First-principles data

| formula | space group | functional | remark | total magnetic moment [μB/formula unit] |
|---|---|---|---|---|
| Al4InMn5 | P4/mmm, no. 123 | GGA-PBEsol | another spin order may be lower | 11.47 |
| PbMn5 | Cmmm, no. 65 | GGA-PBEsol | another spin order may be lower | 3.22 |
| Bi3Nd5 | P6_3/mcm, no. 193 | r²SCAN+rVV10 | 4f moments left out | 0.00 |
| PtNiF6 | R-3, no. 148 | GGA-PBE | - | 2.0 |